First-principles data

Formula & Symmetry & System & Functional & Remark & Result & observed \\
\hline
SrCa3F8 & Pm-3m & - & DFT-r2SCAN & - & Cv (T = 50 K) 34 J/(mol K); Cv (T = 100 K) 126 J/(mol K); Cv (T = 200 K) 229 J/(mol K); Cv (T = 298 K) 264 J/(mol K); Cv (T = 600 K) 290 J/(mol K); Cv (T = 1000 K) 296 J/(mol K) & - \\
PdHCl$_{5}$ & No. 8 & - & r2SCAN+rVV10 & - & E$_{hull}$ 60 meV atom⁻¹; atomisation energy per atom 2.43 eV/atom; electronic density of states at the Fermi level N(E$_{F}$) 0.31 per eV per atom; band-structure Sommerfeld coefficient γ$_{band}$ 5.18 mJ/(mol K²); density 3.25 g/cm³ & - \\
CaMgS$_{2}$ & No. 166 & - & PET-OMAD-S (machine-learned potential) & - & 298.15 K entropy 107.92 J/(mol K) & - \\
Ta$_{8}$Zn & No. 139 & - & DFT-r2SCAN & - & E$_{hull}$ 51 meV atom⁻¹; atomisation energy per atom 7.22 eV/atom; electronic density of states at the Fermi level N(E$_{F}$) 0.89 per eV per atom; band-structure Sommerfeld coefficient γ$_{band}$ 18.90 mJ/(mol K²); density 15.82 g/cm³; formation energy with SOC 0.010 eV/atom & - \\
Sr$_{3}$Re$_{2}$O$_{9}$ & No. 166 & - & DFT-r2SCAN & - & E$_{hull}$ 7 meV atom⁻¹; atomisation energy per atom 5.79 eV/atom; electronic density of states at the Fermi level N(E$_{F}$) 0.33 per eV per atom; band-structure Sommerfeld coefficient γ$_{band}$ 10.8 mJ/(mol K²); density 7.33 g/cm³; formation energy with SOC -2.502 eV/atom & - \\
α-SnS & - & at p = 4.5 GPa & DFT-PBEsol & - & softest optical mode frequency at q = 0 (negative if unstable) 34.19 cm⁻¹; mean coefficient of linear thermal expansion at T = 300 K 10.01 ×10⁻⁶ K⁻¹; mean Gruneisen parameter ⟨γ⟩ (300 K) 1.040; constant-pressure heat capacity (Cp) at 300 K 47.68 J/(mol K); 298.15 K entropy 73.96 J/(mol K) & SnS (Pnma) at ambient pressure: heat capacity 49.3 J/(mol K) (298 K), standard entropy 77 J/(mol K) (298 K, marked uncertain); SnS (α, Pnma) at ambient pressure: linear thermal expansion coefficient 14.1 10⁻⁶/K (300 K, average over axes) \\
Mg$_{2}$Ag$_{2}$Au$_{3}$ & No. 12 & - & DFT-r2SCAN & - & E$_{hull}$ 53 meV atom⁻¹; atomisation energy per atom 3.10 eV/atom; electronic density of states at the Fermi level N(E$_{F}$) 0.25 per eV per atom; band-structure Sommerfeld coefficient γ$_{band}$ 4.13 mJ/(mol K²); density 11.61 g/cm³; formation energy with SOC -0.335 eV/atom & - \\
Hf$_{2}$Ti$_{2}$Al$_{3}$ & No. 191 & - & DFT-r2SCAN & - & E$_{hull}$ 0.0 meV atom⁻¹; atomisation energy per atom 5.15 eV/atom; electronic density of states at the Fermi level N(E$_{F}$) 0.43 per eV per atom; band-structure Sommerfeld coefficient γ$_{band}$ 7.07 mJ/(mol K²); density 7.21 g/cm³; formation energy with SOC -0.457 eV/atom & - \\
Rb$_{3}$K$_{3}$SrI$_{8}$ & No. 166 & - & r2SCAN+rVV10 & - & Cv (T = 50 K) 261 J/(mol K); Cv (T = 100 K) 338 J/(mol K); Cv (T = 200 K) 364 J/(mol K); Cv (T = 298 K) 369 J/(mol K); Cv (T = 600 K) 374 J/(mol K); Cv (T = 1000 K) 374 J/(mol K) & - \\
HfAuSi & No. 62 & - & DFT-r2SCAN & - & E$_{hull}$ 33 meV atom⁻¹; atomisation energy per atom 5.39 eV/atom; electronic density of states at the Fermi level N(E$_{F}$) 0.38 per eV per atom; band-structure Sommerfeld coefficient γ$_{band}$ 2.70 mJ/(mol K²); density 13.15 g/cm³; formation energy with SOC -0.602 eV/atom & - \\
SrVCoAs$_{2}$ & No. 119 & - & DFT-r2SCAN & - & E$_{hull}$ 39 meV atom⁻¹; atomisation energy per atom 4.13 eV/atom; electronic density of states at the Fermi level N(E$_{F}$) 0.45 per eV per atom; band-structure Sommerfeld coefficient γ$_{band}$ 5.25 mJ/(mol K²); density 5.76 g/cm³ & - \\
ordered CrAs$_{0.5}$P$_{0.5}$ & No. 59 & - & DFT-r2SCAN & - & E$_{hull}$ 0.0 meV atom⁻¹; atomisation energy per atom 3.80 eV/atom; electronic density of states at the Fermi level N(E$_{F}$) 0.37 per eV per atom; band-structure Sommerfeld coefficient γ$_{band}$ 1.76 mJ/(mol K²); density 5.59 g/cm³ & - \\
Ca$_{5}$AuIn$_{4}$ & No. 123 & - & DFT-r2SCAN & - & E$_{hull}$ 23 meV atom⁻¹; atomisation energy per atom 2.96 eV/atom; electronic density of states at the Fermi level N(E$_{F}$) 0.46 per eV per atom; band-structure Sommerfeld coefficient γ$_{band}$ 10.7 mJ/(mol K²); density 5.22 g/cm³; formation energy with SOC -0.621 eV/atom & - \\
KFeUSe3 & Cmcm & - & r2SCAN+rVV10 & - & atomisation energy per atom 4.57 eV/atom; electronic density of states at the Fermi level N(E$_{F}$) 0.33 per eV per atom; band-structure Sommerfeld coefficient γ$_{band}$ 4.62 mJ/(mol K²); density 5.99 g/cm³; formation energy with SOC -1.233 eV/atom & - \\
NaVSe$_{2}$ & No. 166 & - & DFT-r2SCAN & - & Cv (T = 50 K) 30.4 J/(mol K); Cv (T = 100 K) 67.6 J/(mol K); Cv (T = 200 K) 89.6 J/(mol K); Cv (T = 298 K) 94.8 J/(mol K); Cv (T = 600 K) 98.4 J/(mol K); Cv (T = 1000 K) 99.2 J/(mol K) & - \\
Ba4SeS3 & Cmmm & - & r2SCAN+rVV10 & - & vibrational entropy at 50 K 46.4 J/(mol K); vibrational entropy at 100 K 130.4 J/(mol K); vibrational entropy at 200 K 249.6 J/(mol K); vibrational entropy at 298 K 324.8 J/(mol K); vibrational entropy at 600 K 461.6 J/(mol K); vibrational entropy at 1000 K 563.2 J/(mol K) & - \\
SrRhSi$_{2}$ & No. 166 & - & DFT-r2SCAN & - & E$_{hull}$ 75 meV atom⁻¹; atomisation energy per atom 4.84 eV/atom; electronic density of states at the Fermi level N(E$_{F}$) 0.61 per eV per atom; band-structure Sommerfeld coefficient γ$_{band}$ 5.72 mJ/(mol K²); density 5.09 g/cm³ & - \\
Sr$_{3}$Ce$_{2}$PaN$_{6}$ & No. 12 & - & DFT-r2SCAN & - & E$_{hull}$ 0.0 meV atom⁻¹; atomisation energy per atom 5.54 eV/atom; electronic density of states at the Fermi level N(E$_{F}$) 0.63 per eV per atom; band-structure Sommerfeld coefficient γ$_{band}$ 17.9 mJ/(mol K²); density 6.88 g/cm³; formation energy with SOC -1.512 eV/atom & - \\
BaCu6P2 & P4/mmm & - & r2SCAN, harmonic & - & high-to-low edge ratio of the lowest-lying vibrational band gap at the r2SCAN level (1 if no gap opens) 1.08; r2SCAN-calculated energy of zero-point motion 30.8 meV atom⁻¹; harmonic vibrational entropy at 298 K from r2SCAN 318.6 J/(mol K) & - \\
LaNbSn2 & Cmcm & - & PET-MAD, harmonic, at constant volume, on a structure that the potential relaxed and DFT didn't & - & harmonic vibrational heat capacity at T = 298 K using a machine-learning force field (MLFF) 97.2 J/(mol K) & - \\
Sc$_{3}$WN$_{5}$ & No. 11 & - & PET-MAD, harmonic, at constant volume, on a structure that the potential relaxed and DFT didn't & - & harmonic vibrational heat capacity at T = 298 K using a machine-learning force field (MLFF) 164.7 J/(mol K) & - \\
Co$_{82}$Zr$_{7}$B$_{6}$Fe$_{5}$ glass & - & - & DFT-r2SCAN & a learned potential made the glass; some cells are partly ordered & vibrational entropy (300 K) 3.54 k_B per atom; zero point energy E$_{ZP}$ 38.5 meV atom⁻¹ & - \\
NaDySe2 & R-3m & - & r2SCAN+rVV10 & - & vibrational entropy at 50 K 18.0 J/(mol K); vibrational entropy at 100 K 57.2 J/(mol K); vibrational entropy at 200 K 115.6 J/(mol K); vibrational entropy at 298 K 153.2 J/(mol K); vibrational entropy at 600 K 221.6 J/(mol K); vibrational entropy at 1000 K 272.4 J/(mol K) & - \\
HfPd$_{2}$Co & No. 123 & - & PBEsol+DMFT & - & Sommerfeld constant 21.540 mJ/(mol K²) & - \\
NiGa$_{4}$ & No. 229 & - & DFT-r2SCAN & - & E$_{hull}$ 119 meV atom⁻¹; atomisation energy per atom 3.31 eV/atom; electronic density of states at the Fermi level N(E$_{F}$) 0.45 per eV per atom; band-structure Sommerfeld coefficient γ$_{band}$ 5.30 mJ/(mol K²); density 6.64 g/cm³ & - \\
HfNbMo$_{2}$ & No. 225 & - & PBEsol+DMFT & - & Sommerfeld constant 12.080 mJ/(mol K²) & - \\
La$_{3}$Ni$_{2}$Si$_{3}$ & No. 63 & - & r2SCAN, harmonic, at constant volume & - & harmonic phonon specific heat C$_{ph}$ at 298 K using the r2SCAN functional 187.2 J/(mol K) & - \\
Ti6RhIr5 & C2/m & - & DFT-r2SCAN & - & E$_{hull}$ 15 meV atom⁻¹; atomisation energy per atom 6.68 eV/atom; electronic density of states at the Fermi level N(E$_{F}$) 0.73 per eV per atom; band-structure Sommerfeld coefficient γ$_{band}$ 20.6 mJ/(mol K²); density 12.61 g/cm³; formation energy with SOC -0.915 eV/atom & - \\
CaMg$_{5}$Bi$_{3}$ & No. 164 & - & PET-MAD, harmonic, at constant volume, on a structure that the potential relaxed and DFT didn't & - & harmonic vibrational heat capacity at T = 298 K using a machine-learning force field (MLFF) 214.2 J/(mol K) & - \\
UBr2Cl2 & C2/m & - & r2SCAN+rVV10 & - & Cv (T = 50 K) 57.5 J/(mol K); Cv (T = 100 K) 91.5 J/(mol K); Cv (T = 200 K) 113.5 J/(mol K); Cv (T = 298 K) 119.5 J/(mol K); Cv (T = 600 K) 123.5 J/(mol K); Cv (T = 1000 K) 124.0 J/(mol K) & - \\
Sr$_{2}$Ru$_{4}$Si$_{2}$AsP & No. 38 & uniaxial strain ∥ [010]: -1% & PBEsol+DMFT & - & Sommerfeld constant 11.19 mJ/(mol K²) & - \\
L12 TiCo3 & Pm-3m & -1.5% uniaxial strain along [111] & PBEsol+DMFT & - & Sommerfeld constant 21.096 mJ/(mol K²) & - \\